Calculated properties

trigonal Mg15Os6Sb2H36 in P-3m1; DFT (r2SCAN); volume of the conventional unit cell: 571.7 Å³; number of atoms in the cell: 59
Ga2Al3InN6 in P1; DFT (PBEsol); unit cell volume (12 atoms): 138.1 Å³